TiVMo2O6 (space group R3, #146) was studied in r2SCAN+U+rVV10, where its unit cell volume (hexagonal axes, Z = 6) equals 664.8 Å³.
Ti3Co5Al2 (space group P4/mmm, #123) was studied in GGA-PBEsol, where its unit-cell volume (10 atoms) equals 121.5 Å³.
luzonite Ga0.75Al0.25As (space group P-43m, #215) was studied in r2SCAN+rVV10, where its volume of the conventional unit cell equals 180.5 Å³, its number of atoms in the cell equals 8 and its volume per atom equals 22.56 Å³.
GdRh2In (space group I4/mmm) was studied in HSE, where its volume of the unit cell equals 145.9 Å³ and its number of atoms in the cell equals 8.
Within PET-OMat-S (machine-learned potential), LaPtSn (space group F-43m, #216) is found to have a cell volume of 327.5 Å³, a number of formula units Z of 4 and a volume per atom of 27.29 Å³.
Within PET-OMAD-S (machine-learned potential), NaAgTe (space group P4/nmm, #129) is found to have a unit-cell volume of 149.4 Å³ and a number of atoms in the cell of 6.
Within MACE-MPA-0 (machine-learned potential), tin sesquioxide (space group P21/c, #14) is found to have a unit-cell volume (20 atoms) of 291.3 Å³ and a volume per atom of 14.56 Å³.
Within GGA-PBEsol, Al3InGa2N6 (space group P3m1) is found to have a unit cell volume of 138.7 Å³ and a number of atoms in the cell of 12.
Within PET-OMat-S+D3(BJ) (machine-learned potential), In2ScAlN4 (space group P2/m, #10) is found to have a unit cell volume of 90.01 Å³ and a number of formula units Z of 1.
Within GGA-PBE, ilmenite-type lithium tantalate (space group R-3, #148) is found to have a volume of the conventional unit cell (hexagonal axes, Z = 6) of 346.6 Å³ and a volume per atom of 11.55 Å³.
Within MACE-MPA-0 (machine-learned potential), Rb2FeSe2O6 (space group R-3m, #166) is found to have a unit cell volume (hexagonal axes, Z = 3) of 566.4 Å³.
AgGa2PTe2 (space group I-4m2, #119) was studied in SevenNet-0 (machine-learned potential), where its unit cell volume equals 329.3 Å³ and its number of formula units Z equals 2.